DFT results

[r2SCAN] monoclinic TaNbV₃ (Cm, no. 8), at p = 3 GPa: largest Nb–ligand distance in the first coordination shell = 3.230 angstrom, ΔV/V_0 = -1.554 %
[r2SCAN+rVV10] tetragonal Th₂N₂Te(102)/orthorhombic MoO₃(100) interface: work of separation = 0.822 J/m2, shortest interatomic distance across the interface = 2.48 angstrom, interface dipole potential step ΔV = -2.49 eV